Q: What does r2SCAN give for Ge5Si11 (Cm, No. 8)?
A: The vibrational free energy (50 K) is 54 meV/atom, the vibrational free energy (100 K) is 52 meV/atom, the vibrational free energy (200 K) is 41 meV/atom, the vibrational free energy (298 K) is 22 meV/atom, the vibrational free energy (600 K) is -75 meV/atom and the vibrational free energy (1000 K) is -262 meV/atom.

Task: estimate the r²SCAN+rVV10 result for GeSb4Te6S (P-3m1, No. 164).
Answer: vibrational free energy (50 K) 17 meV/atom, vibrational free energy (100 K) 9 meV/atom, vibrational free energy (200 K) -22 meV/atom, vibrational free energy (298 K) -65 meV/atom, vibrational free energy (600 K) -240 meV/atom and vibrational free energy (1000 K) -532 meV/atom

Task: estimate the r2SCAN result for BaCaV2O7 (Pnma, No. 62).
Answer: vibrational free energy (50 K) 68 meV/atom, vibrational free energy (100 K) 66 meV/atom, vibrational free energy (200 K) 54 meV/atom, vibrational free energy (298 K) 34 meV/atom, vibrational free energy (600 K) -62 meV/atom and vibrational free energy (1000 K) -244 meV/atom

Task: estimate the r2SCAN result for Sr2CaRhO6 (P2_1/c, No. 14).
Answer: vibrational free energy (50 K) 57 meV/atom, vibrational free energy (100 K) 55 meV/atom, vibrational free energy (200 K) 43 meV/atom, vibrational free energy (298 K) 24 meV/atom, vibrational free energy (600 K) -74 meV/atom and vibrational free energy (1000 K) -260 meV/atom